DFT (PBEsol) run on CoHgF₂ in R3̄m, #166, two-up, two-down spin sequence (remark: doubtful) finished: energy relative to the state initialized with parallel spins = 115.0 meV per Co atom